Calculated properties

W2Mo2S5Se3, sheet, +3.6% uniaxial strain in its plane, at right angles to a shortest lattice vector; r2SCAN; in-plane strain perpendicular to the loading direction: -0.753 %